{"formula": "Au1 La3", "sg": "Pnma, #62", "xc": "DFT-r2SCAN", "N_5d(E_F) of La in states/(eV·La atom)": 0.91, "N_4f(E_F) of La in states/(eV·La atom)": 0.10, "N_5d(E_F) of Au in states/(eV·Au atom)": 0.057}
{"formula": "Al2SiSe", "sg": "I-42d", "xc": "DFT-r2SCAN", "reciprocal of the direction-averaged inverse hole effective mass [mₑ]": 0.565}
{"formula": "K2 Se4 Sn1 U1", "sg": "P2/m, #10", "xc": "r2SCAN+rVV10", "net magnetic moment μ [μ_B/atom]": 0.00}
{"formula": "Ca1 In1 Mg1", "sg": "Pnma, #62", "case": "(001)-oriented surface, slab thickness = 4.4 Å", "xc": "DFT-HSE06", "E_vac − E_F [eV]": 3.05}